{"compound": "wurtzite HgS", "method": "vdW-DF-C09", "energy relative to zinc blende [meV atom⁻¹]": 0.94}